First-principles data

crystal; space group; theory; remark; result
CdZnSn₂O₆; R3; HISS; doubtful; directional harmonic mean hole mass ⟨1/m_h*⟩⁻¹ 2.803 m_e
GaAl₃P₂Sb₂; Cm; BEEF-vdW; doubtful; directional harmonic mean hole mass ⟨1/m_h*⟩⁻¹ 0.197 m_e
AlGa₃Se₂S₂; Pm; r²SCAN; -; directional harmonic mean hole mass ⟨1/m_h*⟩⁻¹ 0.471 m_e
InGa2AlSbP3; Pm; GGA-PBEsol; -; "directional harmonic mean hole mass ⟨1/m_h*⟩⁻¹ 0.156 m_e; G_VRH 37.57 GPa; Hill Young's modulus E_H 95.69 GPa; highest Gamma-point phonon wavenumber of the calculated cell 412.6 1/cm; energy relative to the composition-weighted average of Ga₃AlSbP₃ and In₃AlSbP₃ in their Pm forms -7.933 meV per atom; Voigt-Reuss-Hill Poisson ratio ν_VRH 0.273"
KRbLaYTe₄; P2/m; r²SCAN+D3(BJ)-ATM; -; "directional harmonic mean hole mass ⟨1/m_h*⟩⁻¹ 0.440 m_e; highest Gamma-point phonon wavenumber of the calculated cell 166.0 1/cm; energy relative to the composition-weighted average of Rb₂LaYTe₄ and K₂LaYTe₄ in their P2/m forms 7.863 meV per atom"
In4AlSb2P3; Cm; HSE03; -; "directional harmonic mean hole mass ⟨1/m_h*⟩⁻¹ 0.152 m_e; energy relative to the composition-weighted average of In₄AlSb₅ and In₄AlP₅ in their Imm2 forms 35.67 meV per atom"
SiC₃O₈; C2; N12; doubtful; directional harmonic mean hole mass ⟨1/m_h*⟩⁻¹ 3.031 m_e
Ca₃ZnO₄; Cmmm; mTASK; -; directional harmonic mean hole mass ⟨1/m_h*⟩⁻¹ 1.207 m_e
PbCdSnS₃; P3m1; MS2; -; directional harmonic mean hole mass ⟨1/m_h*⟩⁻¹ 0.488 m_e
SrCaP₄O₈; Cm; rev-vdW-DF2; -; "directional harmonic mean hole mass ⟨1/m_h*⟩⁻¹ 1.222 m_e; 50th-percentile optical transition energy 7.527 eV"
Sc4In3N7; I4/mmm; r²SCAN; -; directional harmonic mean hole mass ⟨1/m_h*⟩⁻¹ 0.505 m_e
BaVI₄; P2/m; r²SCAN+D3(BJ); doubtful; directional harmonic mean hole mass ⟨1/m_h*⟩⁻¹ 2.699 m_e